With DFT-r2SCAN, we obtain for MgIn2Sn2 (P4/mbm) an E_above_hull of 152 meV atom⁻¹, an E_coh per atom of 2.53 eV/atom, a total DOS at the Fermi energy of 0.43 per eV per atom, a band-structure Sommerfeld coefficient γ_band of 5.05 mJ/(mol K²), a D_calc of 6.03 g/cm3 and a ΔHf (incl. SOC) of 0.075 eV/atom.

Calculations on AgInSnSe₄ (No. 74) with r2SCAN+rVV10 yield a phonon entropy at 50 K of 45.5 J/(mol K), a phonon entropy at 100 K of 116.2 J/(mol K), a phonon entropy at 200 K of 218.4 J/(mol K), a phonon entropy at 298 K of 284.2 J/(mol K), a phonon entropy at 600 K of 403.9 J/(mol K) and a phonon entropy at 1000 K of 492.8 J/(mol K).

Calculations on BaSi2O5 (Pnma) with DFT-r2SCAN yield a phonon entropy at 50 K of 20.0 J/(mol K), a phonon entropy at 100 K of 51.2 J/(mol K), a phonon entropy at 200 K of 108.0 J/(mol K), a phonon entropy at 298 K of 154.4 J/(mol K), a phonon entropy at 600 K of 262.4 J/(mol K) and a phonon entropy at 1000 K of 355.2 J/(mol K). As measured, BaSi2O5 (Pnma) has a standard entropy of 36.6 cal/(mol K) (298 K).

With DFT-r2SCAN, we obtain for CrRh₆Al (No. 123) an E_above_hull of 44 meV atom⁻¹, an E_coh per atom of 5.29 eV/atom, a total DOS at the Fermi energy of 0.81 per eV per atom, a band-structure Sommerfeld coefficient γ_band of 15.28 mJ/(mol K²) and a D_calc of 10.66 g/cm3.

With DFT-r2SCAN, we obtain for V₂CuAl (No. 123) an E_above_hull of 17 meV atom⁻¹, an E_coh per atom of 4.44 eV/atom, a total DOS at the Fermi energy of 0.45 per eV per atom, a band-structure Sommerfeld coefficient γ_band of 4.28 mJ/(mol K²) and a D_calc of 5.92 g/cm3.

Calculations on La₂Ru₃Si (No. 166) with DFT-r2SCAN yield an E_above_hull of 76 meV atom⁻¹, an E_coh per atom of 5.68 eV/atom, a total DOS at the Fermi energy of 0.67 per eV per atom, a band-structure Sommerfeld coefficient γ_band of 9.42 mJ/(mol K²) and a D_calc of 9.14 g/cm3.

Calculations on La₃Pd₂ (No. 139) with PBEsol+DMFT yield an electronic heat capacity coefficient of 13.555 mJ/(mol K²).

Calculations on dipotassium zinc diphosphate (K2ZnP2O7) (No. 136) with DFT-r2SCAN yield a constant-volume heat capacity at 50 K of 48 J/(mol K), a constant-volume heat capacity at 100 K of 106 J/(mol K), a constant-volume heat capacity at 200 K of 170 J/(mol K), a constant-volume heat capacity at 298 K of 209 J/(mol K), a constant-volume heat capacity at 600 K of 263 J/(mol K) and a constant-volume heat capacity at 1000 K of 284 J/(mol K).

Calculations on AgHgBeInTe4 (I-4) with a learned potential, harmonic, at constant volume, on a structure that the potential relaxed and DFT didn't yield a harmonic heat capacity at 298 K by a learned potential of 188.0 J/(mol K).

With DFT-r2SCAN, we obtain for Pd₃Cu (No. 139) an E_above_hull of 6 meV atom⁻¹, an E_coh per atom of 4.10 eV/atom, a total DOS at the Fermi energy of 1.06 per eV per atom, a band-structure Sommerfeld coefficient γ_band of 10.04 mJ/(mol K²) and a D_calc of 11.22 g/cm3.

With DFT-r2SCAN, we obtain for bismuth titanate niobate (Bi3TiNbO9) (No. 4) a phonon entropy at 50 K of 42 J/(mol K), a phonon entropy at 100 K of 108 J/(mol K), a phonon entropy at 200 K of 235 J/(mol K), a phonon entropy at 298 K of 339 J/(mol K), a phonon entropy at 600 K of 554 J/(mol K) and a phonon entropy at 1000 K of 727 J/(mol K).

Calculations on LaNb₂Ge₂ (No. 139) with r2SCAN, harmonic yield an edge wavenumber ratio ν_high/ν_low for the first gap in the r2SCAN lattice vibration spectrum (1 in the absence of a gap) of 1, a zero-point vibrational energy (ZPVE) from the r2SCAN meta-GGA of 31.2 meV atom⁻¹ and a DFT (r2SCAN) vibrational entropy at T = 298 K of 163.0 J/(mol K).

With r2SCAN+rVV10, we obtain for BaInBi₂ (No. 129) an E_above_hull of 75 meV atom⁻¹, an E_coh per atom of 3.06 eV/atom, a total DOS at the Fermi energy of 0.37 per eV per atom, a band-structure Sommerfeld coefficient γ_band of 3.44 mJ/(mol K²), a D_calc of 7.99 g/cm3 and a ΔHf (incl. SOC) of -0.565 eV/atom.

With DFT-r2SCAN, we obtain for Zr₃TiZn₄ (No. 123) an E_above_hull of 14 meV atom⁻¹, an E_coh per atom of 3.75 eV/atom, a total DOS at the Fermi energy of 0.19 per eV per atom, a band-structure Sommerfeld coefficient γ_band of 3.68 mJ/(mol K²) and a D_calc of 6.89 g/cm3.

Calculations on Hf₂Ti₂C₃ (No. 12) with DFT-r2SCAN yield an E_above_hull of 13 meV atom⁻¹, an E_coh per atom of 7.38 eV/atom, a total DOS at the Fermi energy of 0.34 per eV per atom, a band-structure Sommerfeld coefficient γ_band of 5.60 mJ/(mol K²), a D_calc of 8.91 g/cm3 and a ΔHf (incl. SOC) of -0.962 eV/atom.

With DFT-r2SCAN, we obtain for LaPdAg₂ (No. 63) an E_above_hull of 8 meV atom⁻¹, an E_coh per atom of 3.91 eV/atom, a total DOS at the Fermi energy of 0.39 per eV per atom, a band-structure Sommerfeld coefficient γ_band of 3.68 mJ/(mol K²) and a D_calc of 8.87 g/cm3.

With DFT-r2SCAN, we obtain for Ni₃Bi₂Se₂ (No. 12) an E_above_hull of 0.0 meV atom⁻¹, an E_coh per atom of 3.60 eV/atom, a total DOS at the Fermi energy of 0.31 per eV per atom, a band-structure Sommerfeld coefficient γ_band of 5.18 mJ/(mol K²), a D_calc of 9.15 g/cm3 and a ΔHf (incl. SOC) of -0.202 eV/atom. In the lab, Ni3Bi2Se2 (C2/m) shows a density of 9.21 g/cm³ (Bi2Ni3S2 type (parkerite), single crystal, X-ray density, X-ray diffraction).

Calculations on CrAl₅ (No. 182) with DFT-r2SCAN yield a minimum optical phonon frequency ω_min at the Γ point (imaginary modes negative) of 157.9 1/cm, an isotropically averaged linear thermal expansion coefficient (TEC) at 300 K of 10.88 10⁻⁶/K, a CTE perpendicular to c at 300 K of 11.34 10⁻⁶/K, a linear thermal expansion coefficient parallel to the c axis at 300 K of 9.955 10⁻⁶/K, a mode-averaged Grüneisen parameter at T = 300 K of 1.634 and a Cp at 300 K of 132.12 J/(mol K).

With DFT-r2SCAN, we obtain for InAl₅N₆ (No. 157) a minimum optical phonon frequency ω_min at the Γ point (imaginary modes negative) of 177.7 1/cm, an isotropically averaged linear thermal expansion coefficient (TEC) at 300 K of 3.163 10⁻⁶/K, a mode-averaged Grüneisen parameter at T = 300 K of 0.807, a Cp at 300 K of 188.9 J/(mol K) and an entropy S at T = 298.15 K of 138.7 J/(mol K).

Calculations on Ir₃S₈ (No. 148) with DFT-PBEsol yield a minimum optical phonon frequency ω_min at the Γ point (imaginary modes negative) of 91.86 1/cm, an isotropically averaged linear thermal expansion coefficient (TEC) at 300 K of 5.475 10⁻⁶/K, a mode-averaged Grüneisen parameter at T = 300 K of 0.894, a Cp at 300 K of 239.0 J/(mol K) and an entropy S at T = 298.15 K of 260.6 J/(mol K).

With DFT-r2SCAN, we obtain for WIr₃ (No. 59) an E_above_hull of 28 meV atom⁻¹, an E_coh per atom of 7.67 eV/atom, a total DOS at the Fermi energy of 0.53 per eV per atom, a band-structure Sommerfeld coefficient γ_band of 4.96 mJ/(mol K²), a D_calc of 21.8 g/cm3 and a ΔHf (incl. SOC) of -0.333 eV/atom.

Calculations on SrCu₄Si₂ (No. 65) with DFT-r2SCAN yield an E_above_hull of 53 meV atom⁻¹, an E_coh per atom of 4.05 eV/atom, a total DOS at the Fermi energy of 0.35 per eV per atom, a band-structure Sommerfeld coefficient γ_band of 5.81 mJ/(mol K²) and a D_calc of 6.02 g/cm3.

Calculations on BaRh₂Ga₃ (No. 63) with DFT-r2SCAN yield an E_above_hull of 0.0 meV atom⁻¹, an E_coh per atom of 4.29 eV/atom, a total DOS at the Fermi energy of 0.39 per eV per atom, a band-structure Sommerfeld coefficient γ_band of 5.58 mJ/(mol K²) and a D_calc of 7.86 g/cm3.

Calculations on amorphous Ti55Ta30Cu15 with DFT-r2SCAN (remark: a learned potential made the glass; some cells are partly ordered) yield a D(EF) of 1.1 per eV per atom and an unrenormalized Sommerfeld coefficient γ of 3.0 ×10⁻⁴ k_B/K per atom.